{"compound": "MgCoIrSn", "space_group": "F-43m, no. 216", "method": "DFT (PBEsol)", "elastic constant C12 [GPa]": 157.8, "elastic constant C44 [GPa]": 101.8, "maximum site-projected spin moment [μB]": 0.356, "Hill-averaged Poisson ratio": 0.368, "vL (polycrystal) [km/s]": 4.576, "speed of sound (shear waves, polycrystal) [km/s]": 2.088}